Computed values

PbEuO2H2Br2 [#8] was studied in DFT (r2SCAN), where its 4p-projected electron count per Br site in the occupied bands equals 5.4 and its centre of gravity of the occupied Br 4p states with respect to the top of the valence band equals -4.84 eV. Within r²SCAN+rVV10, K3Cu3Nb2S8 [C2/c] is found to have a 3p-projected electron count per K site in the occupied bands of 6.0, a centre of gravity of the occupied K 3p states with respect to the top of the valence band of -13.54 eV, a 3d-projected electron count per Cu site in the occupied bands of 9.6, a centre of gravity of the occupied Cu 3d states with respect to the top of the valence band of -2.01 eV, a 4d-projected electron count per Nb site in the occupied bands of 4.1 and a 3p-projected electron count per S site in the occupied bands of 4.7. C15H17NO2S [#4] was studied in r²SCAN+rVV10, where its 2p-projected electron count per C site in the occupied bands equals 2.9, its centre of gravity of the occupied C 2p states with respect to the top of the valence band equals -4.28 eV, its 1s-projected electron count per H site in the occupied bands equals 0.7, its centre of gravity of the occupied H 1s states with respect to the top of the valence band equals -5.17 eV, its 2p-projected electron count per O site in the occupied bands equals 4.8 and its centre of gravity of the occupied O 2p states with respect to the top of the valence band equals -3.39 eV. Within DFT (r2SCAN), In6Sr [#125] is found to have a 5s-projected electron count per In site in the occupied bands of 1.2, an indium 5s band centre (filled states only, Fermi level at zero) of -5.32 eV, a 5p-projected electron count per In site in the occupied bands of 2.1 and an indium 5p band centre (filled states only, Fermi level at zero) of -2.88 eV. In4Mg7 [#187] was studied in DFT (r2SCAN), where its 5s-projected electron count per In site in the occupied bands equals 1.6, its indium 5s band centre (filled states only, Fermi level at zero) equals -5.74 eV, its 5p-projected electron count per In site in the occupied bands equals 3.4 and its indium 5p band centre (filled states only, Fermi level at zero) equals -2.46 eV. TlBiPa2O8 [I-4] was studied in DFT (r2SCAN), where its 6p-projected electron count per Bi site in the occupied bands equals 1.1, its centre of gravity of the occupied Bi 6p states with respect to the top of the valence band equals -4.33 eV, its 6d-projected electron count per Pa site in the occupied bands equals 1.5, its centre of gravity of the occupied Pa 6d states with respect to the top of the valence band equals -3.99 eV, its 5f-projected electron count per Pa site in the occupied bands equals 1.4 and its centre of gravity of the occupied Pa 5f states with respect to the top of the valence band equals -2.45 eV. Within DFT (r2SCAN), AlGaSc2 [#51] is found to have a 3d-projected electron count per Sc site in the occupied bands of 2.0, a scandium 3d band centre (filled states only, Fermi level at zero) of -1.96 eV, a 4s-projected electron count per Ga site in the occupied bands of 1.2, a gallium 4s band centre (filled states only, Fermi level at zero) of -6.82 eV, a 4p-projected electron count per Ga site in the occupied bands of 2.4 and a gallium 4p band centre (filled states only, Fermi level at zero) of -2.73 eV. Within r²SCAN+rVV10, C6H21BN3P [#9] is found to have a 2p-projected electron count per C site in the occupied bands of 3.2, a centre of gravity of the occupied C 2p states with respect to the top of the valence band of -5.30 eV, a 1s-projected electron count per H site in the occupied bands of 0.7, a centre of gravity of the occupied H 1s states with respect to the top of the valence band of -4.86 eV, a 2p-projected electron count per B site in the occupied bands of 2.8 and a centre of gravity of the occupied B 2p states with respect to the top of the valence band of -2.21 eV.